{"compound": "Se substituting for Si at the MoSi2(001)/Si(110) interface", "system": "impurity sheet density 1.59×10¹⁴ cm⁻²", "method": "r2SCAN", "remark": "an idealized interface; this method failed its lab check", "change in the conduction-band Schottky barrier with dopant segregation (doped − undoped) [eV]": -0.15}
{"compound": "B in place of Si at the interface of Pt2Si(001) on Si(001)", "system": "1.69×10¹⁴ per cm²", "method": "r2SCAN", "remark": "the Fermi level reaches a band edge; an idealized interface; this method failed its lab check", "change in the conduction-band Schottky barrier with dopant segregation (doped − undoped) [eV]": 0.59}